First-principles data

HSE predicts that K6O3F (P21/m, no. 11) has a sizes of the largest moments within atomic spheres (O) of 0.56 μB.